| crystal | symmetry | system | functional | remark | result | lab value |
|---|---|---|---|---|---|---|
| rhombohedral ordered AlP0.4As0.6 | R3m | - | HLE16 | - | calculated smallest direct gap 2.687 eV | - |
| tetragonal ordered Sc0.5Al0.5N | I4_1/amd | (110) biaxial strain, ε = -3% | r2SCAN+rVV10 | - | calculated smallest direct gap 1.113 eV | - |
| rhombohedral AuSr2P | R3m | at the lattice parameters of Ba2AuP | DFT-PBEsol | - | calculated smallest direct gap 0.694 eV | - |
| kyanite (Al2SiO5) | - | (100) biaxial strain, ε = -1.2% | MVS | - | calculated smallest direct gap 7.288 eV | unstrained Al2SiO5 (kyanite, P-1): band gap 9.4 eV (300 K, normal-incidence specular reflectance) |
| cubic SnOsVLi | F-43m | - | DFT (r2SCAN) | - | calculated smallest direct gap 0.990 eV | - |
| Ca2ScTaO6 | Fm-3m | - | hybrid DFT (HSE06) | doubtful: two programs disagree under PBEsol | calculated smallest direct gap 4.761 eV | - |
| rock-salt PbTe | Fm-3m | +3.6% uniaxial strain along [111], other dimensions held | DD-RSH-CAM | - | calculated smallest direct gap 1.071 eV | unstrained PbTe (rocksalt, Fm-3m): smallest direct gap 0.32 eV (300 K) |
| orthorhombic CaO2 | Immm | - | hybrid DFT (HSE06) | - | calculated smallest direct gap 4.753 eV | - |
| GeBi2Te4 | R-3m | - | hybrid DFT (HSE06) | - | calculated smallest direct gap 1.077 eV | band gap 0.18 eV |
| spinel CdIn2O4 | Fd-3m | +1.2% biaxial strain in the (111) plane | hybrid DFT (HSE06) | - | calculated smallest direct gap 2.543 eV; energy relative to the unstrained cell 3.105 meV/atom; mean in-plane stress, positive in tension 2.959 GPa | - |
| rhombohedral ordered In0.75Ga0.25Te0.5Se0.5 | R3m | - | HSE06+D3 | - | calculated smallest direct gap 0.627 eV | - |
| cubic AuCa2P | Fm-3m | - | DFT (LDA) | - | calculated smallest direct gap 0.348 eV | - |
| monoclinic SnPb5S6 | C2/m | (0 1 0) face, film thickness 12.5 Å | DFT (r2SCAN) | - | calculated smallest direct gap 1.236 eV | - |
| Mg5SSe4 | Immm | at 4 GPa | r2SCAN-L | - | calculated smallest direct gap 2.409 eV | - |
| trigonal Sn2GeSTe2 | P3m1 | - | hybrid DFT (HSE06) | - | calculated smallest direct gap 0.698 eV | - |
| SrCoO6Br | P312 | +1% uniaxial strain along [0001] | hybrid DFT (HSE06) | - | calculated smallest direct gap 3.120 eV | - |
| monoclinic AuNaS2 | C2/m | at the lattice parameters of NaAuSe2 | optPBE-vdW | doubtful: the gap is so narrow that the bands may be crossed or inverted | calculated smallest direct gap 0.909 eV | - |
| orthorhombic MgCa3O4 | Cmmm | uniaxial strain ∥ [001]: -1.6% | DFT (r2SCAN) | - | calculated smallest direct gap 4.495 eV | - |
| triclinic ordered Sr0.5Ca0.5ClBr | P-1 | - | HSE12 | - | calculated smallest direct gap 6.588 eV | - |
| Be2Si2N3Sb | C2 | - | hybrid DFT (HSE06) | - | calculated smallest direct gap 2.704 eV; hole mass (harmonic mean over directions) 0.671 m_e | - |
| trigonal AlIn5P6 | P3m1 | - | M06 | - | calculated smallest direct gap 1.942 eV | - |
| Mg2LaAgF8 | I4/mmm | - | DFT (r2SCAN) | - | calculated smallest direct gap 3.663 eV | - |
| tetragonal ordered Na0.5Li0.5InSe2 | I-4 | at the lattice parameters of NaLiGa2Se4 | hybrid DFT (HSE06) | - | calculated smallest direct gap 2.690 eV | - |
| triclinic C14H12O8S4 | P-1 | pressure: 1.5 GPa | r2SCAN+D3(BJ) | - | calculated smallest direct gap 0.809 eV | - |